DFT results

TaMoCN (P3m1), P3m1 order with 19% unlike pairs by r²SCAN-L (remark: doubtful: it includes the strain energy of another functional's geometry) → energy relative to the P3m1 order with 12% unlike pairs 10.00 meV/atom